DFT results

Calculations on AlGa2 (Fm-3m, no. 225) with DFT (PBE) yield a calculated band gap of 0.00 eV.
With r²SCAN+rVV10, we obtain for CaNbSe2 (P-1, no. 2) a calculated band gap of 0.27 eV.
Calculations on HfNiGe (F-43m) (-3.6% biaxial strain in the (001) plane) with HSE03 yield a calculated band gap of 0.48 eV.
With r²SCAN+U, we obtain for Co2Sc3F15 (Pmm2, no. 25) a calculated band gap of 2.27 eV.